* RbPbCuCl6 [#5]: r²SCAN+rVV10 conventional cell volume 539.5 Å³, number of formula units Z 2
* SrCuScTe3 [#63]: r²SCAN volume of the conventional unit cell 673.0 Å³, number of formula units Z 4
* CuAuSe4 [P21/m]: GGA-PBE conventional cell volume 278.3 Å³, number of formula units Z 2
* ZrSi3O8 [#12]: CHGNet 0.3.0 (machine-learned potential) volume of the conventional unit cell 220.2 Å³, number of atoms in the cell 24